DFT results

## Hf2Nb3H3 (P4/nmm)
DFT (r2SCAN) results
volume of the conventional unit cell (Z = 2): 209.6 Å³

## Na8CaPd (Cmcm)
revTPSS results
cell volume V (Z = 4): 1375 Å³

## K2SiS3 (C2/m)
r2SCAN+rVV10 results
unit cell volume (Z = 4): 636.2 Å³

## MgAl2 (Fd-3m)
SCAN results
cell volume V (Z = 8): 444.3 Å³
volume per atom: 18.51 Å³

## LaRhGe (Pmmn)
r2SCAN+rVV10 results
cell volume: 259.9 Å³
number of atoms in the cell: 12

## Ni3AuIn8 (Pm-3m)
OFR2 results
cell volume V: 242.6 Å³
number of formula units Z: 1

## Ag2InSbO5 (P4mm)
PW91 results
unit cell volume: 138.5 Å³
number of atoms in the cell: 9

## Ag2Al5 (R-3m)
SevenNet-0 (machine-learned potential) results
unit cell volume (hexagonal axes, Z = 3): 354.9 Å³

## Mo3IrPt2 (P2/m)
DFT (r2SCAN) results
unit-cell volume (12 atoms): 179.7 Å³

## TiMo4 (R-3m)
PET-OMat-S (machine-learned potential) results
volume of the conventional unit cell (hexagonal axes): 236.1 Å³
number of atoms in the cell: 15
volume per atom: 15.74 Å³

## YBiSe2F2 (Pm)
vdW-DF3-opt1 results
unit-cell volume: 119.8 Å³
number of formula units Z: 1

## Ge4Ir4Sb2S7 (Cmc21)
DFT-PBEsol results
unit cell volume: 1225 Å³
number of formula units Z: 4

## In4Te3 (Pnnm)
HSEsol results
volume of the conventional unit cell (Z = 4): 875.8 Å³
volume per atom: 31.28 Å³

## ordered AlP0.4As0.4Sb0.2 (R3m)
hybrid DFT (HSE06) results
volume of the conventional unit cell (hexagonal axes): 692.9 Å³
number of atoms in the cell: 30
volume per atom: 23.10 Å³

## CoMoN2 (P63mc)
hybrid DFT (HSE06) results
remark: doubtful
conventional cell volume: 82.25 Å³
number of atoms in the cell: 8

## YPd2Al (P63/mmc)
DFT (r2SCAN) results
unit cell volume (Z = 2): 149.8 Å³
volume per atom: 18.73 Å³